Calculated properties

Calculations on Sc3Al2InN6 in Pmm2 with DFT (PBEsol) yield a unit-cell volume of 126.6 Å³, a number of formula units Z of 1 and a volume per atom of 10.55 Å³.